{"compound": "CuGa2S4", "space_group": "P-42m", "method": "r²SCAN", "magnetic moment [μB/atom]": 0.00}
{"compound": "VFe14Ge", "space_group": "Cmmm", "method": "r²SCAN", "magnetic moment [μB/atom]": 2.12}
{"compound": "NbCo2", "space_group": "Immm", "method": "DFT-LDA", "magnetic moment [μB/atom]": 0.48}
{"compound": "MoNiP2", "space_group": "P63/mmc", "method": "r²SCAN", "magnetic moment [μB/atom]": 0.00}
{"compound": "GaV2O6", "space_group": "Cm", "method": "r2SCAN+U", "magnetic moment [μB/atom]": 0.11}
{"compound": "L12 Fe3Ga", "system": "-2.25% [111] uniaxial strain, lateral dimensions fixed", "method": "r2SCAN+SOC", "magnetic moment [μB/atom]": 1.79}
{"compound": "La4CuSb4", "space_group": "P-43m", "method": "r²SCAN", "magnetic moment [μB/atom]": 0.00}
{"compound": "PuGeI6", "space_group": "C2/m", "method": "r2SCAN+rVV10", "magnetic moment [μB/atom]": 0.00}
{"compound": "Zn2V3O8", "space_group": "C2/m", "method": "r2SCAN+U", "magnetic moment [μB/atom]": 0.00}
{"compound": "MgGa5O8", "space_group": "F-43m", "method": "r²SCAN", "magnetic moment [μB/atom]": 0.00}
{"compound": "Y4O5", "space_group": "C2/m", "method": "r²SCAN", "remark": "the magnetic order is undecided", "magnetic moment [μB/atom]": 0.04}
{"compound": "L12 PuAl3", "system": "ε_biax = +1.5% in the (001) plane", "method": "WC", "magnetic moment [μB/atom]": 0.00}
{"compound": "Y2MgHf", "space_group": "P4/mmm", "method": "r²SCAN", "magnetic moment [μB/atom]": 0.00}
{"compound": "FeC6O2N6H8", "space_group": "C2/m", "method": "r2SCAN+rVV10", "magnetic moment [μB/atom]": 0.00}
{"compound": "PbBi7O8Cl8", "space_group": "Pmm2", "method": "HSE06+D3", "magnetic moment [μB/atom]": 0.00}
{"compound": "FeCr2Se4", "space_group": "C2/m", "method": "r²SCAN", "magnetic moment [μB/atom]": 1.43}
{"compound": "Pd7Zn", "space_group": "Fm-3m", "method": "r²SCAN", "magnetic moment [μB/atom]": 0.14}
{"compound": "Ti3VO8", "space_group": "Immm", "system": "in the HfTi3O8 lattice", "method": "HSE", "magnetic moment [μB/atom]": 0.08}
{"compound": "YbPtBi", "space_group": "F-43m", "method": "r2SCAN+rVV10", "magnetic moment [μB/atom]": 0.00}
{"compound": "Sr2V3O9", "space_group": "Cc", "method": "r²SCAN", "magnetic moment [μB/atom]": 0.00}
{"compound": "CoNi2", "space_group": "Pnma", "method": "r²SCAN", "magnetic moment [μB/atom]": 1.13}
{"compound": "TaVO4", "space_group": "I4_1md", "method": "r2SCAN+U", "magnetic moment [μB/atom]": 0.33}
{"compound": "LGSe (LiGaSe2)", "space_group": "P-4m2", "method": "r2SCAN+rVV10", "magnetic moment [μB/atom]": 0.00}
{"compound": "Gd2CF2", "space_group": "P-3m1", "method": "r²SCAN", "magnetic moment [μB/atom]": 0.00}